La2MgO6Ti (P21/c)
functional: r2SCAN
1D u_rms(La) at 298 K: 0.074 Å
1D u_rms(Mg) at 298 K: 0.066 Å
1D u_rms(Ti) at 298 K: 0.062 Å
1D u_rms(O) at 298 K: 0.082 Å

Ge2SeS (P21/m)
functional: r²SCAN+rVV10
1D u_rms(Ge) at 298 K: 0.120 Å
1D u_rms(Se) at 298 K: 0.114 Å
1D u_rms(S) at 298 K: 0.114 Å

O12Sc4Zr3 (P-1)
functional: r2SCAN
1D u_rms(Sc) at 298 K: 0.071 Å
1D u_rms(Zr) at 298 K: 0.063 Å
1D u_rms(O) at 298 K: 0.080 Å

InNTi3 (Cmcm)
functional: r2SCAN
1D u_rms(Ti) at 298 K: 0.067 Å
1D u_rms(In) at 298 K: 0.071 Å
1D u_rms(N) at 298 K: 0.068 Å

tetragonal zircon BiVO4 (I41/amd)
functional: r2SCAN
1D u_rms(Bi) at 298 K: 0.101 Å
1D u_rms(V) at 298 K: 0.080 Å
1D u_rms(O) at 298 K: 0.117 Å

PbSeO4 (P21/c)
functional: r2SCAN
1D u_rms(Pb) at 298 K: 0.116 Å
1D u_rms(Se) at 298 K: 0.094 Å
1D u_rms(O) at 298 K: 0.135 Å

RbAg(NO3)2 (P21/c)
functional: r2SCAN
1D u_rms(Rb) at 298 K: 0.157 Å
1D u_rms(Ag) at 298 K: 0.175 Å
1D u_rms(N) at 298 K: 0.154 Å
1D u_rms(O) at 298 K: 0.185 Å

GaNiO4Zn (C2/c)
functional: r²SCAN+U
1D u_rms(Zn) at 298 K: 0.071 Å
1D u_rms(Ni) at 298 K: 0.057 Å
1D u_rms(Ga) at 298 K: 0.063 Å
1D u_rms(O) at 298 K: 0.068 Å

Tl2SnAs2S6 (P-3)
functional: r²SCAN+rVV10
1D u_rms(Tl) at 298 K: 0.199 Å
1D u_rms(Sn) at 298 K: 0.111 Å
1D u_rms(As) at 298 K: 0.121 Å
1D u_rms(S) at 298 K: 0.147 Å

Ba2O3Pb (P-1)
functional: r2SCAN
1D u_rms(Ba) at 298 K: 0.109 Å
1D u_rms(Pb) at 298 K: 0.106 Å
1D u_rms(O) at 298 K: 0.131 Å

Dy2S4Sr (Pnma)
functional: r2SCAN
1D u_rms(Sr) at 298 K: 0.101 Å
1D u_rms(Dy) at 298 K: 0.085 Å
1D u_rms(S) at 298 K: 0.091 Å

CuGd3S7Sn (P63)
functional: r2SCAN
1D u_rms(Gd) at 298 K: 0.099 Å
1D u_rms(Cu) at 298 K: 0.125 Å
1D u_rms(Sn) at 298 K: 0.093 Å
1D u_rms(S) at 298 K: 0.097 Å

monoclinic B3Ni4
functional: r2SCAN
1D u_rms(Ni) at 298 K: 0.066 Å
1D u_rms(B) at 298 K: 0.073 Å

CrGa2NiO6 (C2/c)
functional: r²SCAN+U
1D u_rms(Ni) at 298 K: 0.065 Å
1D u_rms(Ga) at 298 K: 0.065 Å
1D u_rms(Cr) at 298 K: 0.059 Å
1D u_rms(O) at 298 K: 0.075 Å

Cu3O6W (Pa-3)
functional: r2SCAN
1D u_rms(Cu) at 298 K: 0.110 Å
1D u_rms(W) at 298 K: 0.063 Å
1D u_rms(O) at 298 K: 0.083 Å

CoCrLa2O6 (R-3)
functional: r²SCAN+U
1D u_rms(La) at 298 K: 0.068 Å
1D u_rms(Co) at 298 K: 0.050 Å
1D u_rms(Cr) at 298 K: 0.053 Å
1D u_rms(O) at 298 K: 0.083 Å